DFT results

DFT (r2SCAN) gives WCoNi2 (space group I4/mmm) a unit cell volume of 91.81 Å³, a number of formula units Z of 2 and a volume per atom of 11.48 Å³. DFT (r2SCAN) gives orthorhombic BrClCuLi4N (space group No. 44) a unit cell volume (Z = 2) of 262.2 Å³ and a volume per atom of 16.39 Å³.